Simulation summary

Q: What does DFT (r2SCAN) give for monoclinic Ti₄Nb₅In₂ (space group #12)?
A: The In 5p electron count per atom (filled states) is 2.5 and the barycentre of the filled part of the In 5p band referenced to the Fermi energy is -2.48 eV.

Task: estimate the DFT (r2SCAN) result for tetragonal Ca₂FeIr₃Ga₄ (space group #115).
Answer: Fe 3d electron count per atom (filled states) 6.6, barycentre of the filled part of the Fe 3d band referenced to the Fermi energy -2.75 eV, Ir 5d electron count per atom (filled states) 8.3, barycentre of the filled part of the Ir 5d band referenced to the Fermi energy -2.58 eV, Ga 4s electron count per atom (filled states) 1.3 and barycentre of the filled part of the Ga 4s band referenced to the Fermi energy -6.93 eV

Q: What does DFT (r2SCAN) give for rhombohedral Ni₄As₃SeS₄ (space group #146)?
A: The Ni 3d electron count per atom (filled states) is 8.7, the barycentre of the filled part of the Ni 3d band referenced to the Fermi energy is -2.69 eV, the As 4s electron count per atom (filled states) is 1.8, the barycentre of the filled part of the As 4s band referenced to the Fermi energy is -11.16 eV, the As 4p electron count per atom (filled states) is 3.3 and the barycentre of the filled part of the As 4p band referenced to the Fermi energy is -4.12 eV.

Q: What does DFT (r2SCAN) give for tetragonal Sr₂MnPd₄As₃ (space group #115)?
A: The Mn 3d electron count per atom (filled states) is 5.5, the barycentre of the filled part of the Mn 3d band referenced to the Fermi energy is -3.63 eV, the Pd 4d electron count per atom (filled states) is 9.4, the barycentre of the filled part of the Pd 4d band referenced to the Fermi energy is -3.42 eV, the As 4s electron count per atom (filled states) is 1.7 and the barycentre of the filled part of the As 4s band referenced to the Fermi energy is -11.51 eV.

Task: estimate the DFT (r2SCAN) result for tetragonal Fe₂Co (space group #123).
Answer: Fe 3d electron count per atom (filled states) 6.7, barycentre of the filled part of the Fe 3d band referenced to the Fermi energy -2.90 eV, Co 3d electron count per atom (filled states) 7.8 and barycentre of the filled part of the Co 3d band referenced to the Fermi energy -2.78 eV

Task: estimate the DFT (r2SCAN) result for orthorhombic ordered Ta₁.₅Nb₀.₅Co (space group #42).
Answer: Ta 5d electron count per atom (filled states) 4.0, barycentre of the filled part of the Ta 5d band referenced to the Fermi energy -2.23 eV, Nb 4d electron count per atom (filled states) 4.3, barycentre of the filled part of the Nb 4d band referenced to the Fermi energy -2.22 eV, Co 3d electron count per atom (filled states) 7.8 and barycentre of the filled part of the Co 3d band referenced to the Fermi energy -2.17 eV

Task: estimate the r2SCAN+rVV10 result for orthorhombic La₆ZnSb₁₅ (space group #44).
Answer: Sb 5s electron count per atom (filled states) 1.7, barycentre of the filled part of the Sb 5s band referenced to the Fermi energy -9.06 eV, Sb 5p electron count per atom (filled states) 3.4 and barycentre of the filled part of the Sb 5p band referenced to the Fermi energy -2.50 eV

Q: What does DFT (r2SCAN) give for tetragonal TiTaFe₂ (space group #123)?
A: The Ti 3d electron count per atom (filled states) is 2.9, the barycentre of the filled part of the Ti 3d band referenced to the Fermi energy is -2.08 eV, the Ta 5d electron count per atom (filled states) is 4.1, the barycentre of the filled part of the Ta 5d band referenced to the Fermi energy is -2.91 eV, the Fe 3d electron count per atom (filled states) is 6.9 and the barycentre of the filled part of the Fe 3d band referenced to the Fermi energy is -2.03 eV.

Q: What does DFT (r2SCAN) give for tetragonal Sr₂Ni₃PtSb₄ (space group #115)?
A: The Sb 5p electron count per atom (filled states) is 3.8 and the barycentre of the filled part of the Sb 5p band referenced to the Fermi energy is -3.58 eV.

Task: estimate the DFT (r2SCAN) result for monoclinic Sr₂LaGa₁₁O₂₀ (space group #8).
Answer: Ga 4p electron count per atom (filled states) 0.8, occupied Ga 4p band center relative to the valence band maximum -3.16 eV, O 2p electron count per atom (filled states) 5.0 and occupied O 2p band center relative to the valence band maximum -2.05 eV

Q: What does r2SCAN+U give for monoclinic Gd₅V₂O₁₂ (space group #5)?
A: The O 2p electron count per atom (filled states) is 4.9 and the occupied O 2p band center relative to the valence band maximum is -3.07 eV.

Task: estimate the r2SCAN+U result for PbFeO4 (space group P2/c).
Answer: O 2p electron count per atom (filled states) 4.9 and occupied O 2p band center relative to the valence band maximum -2.58 eV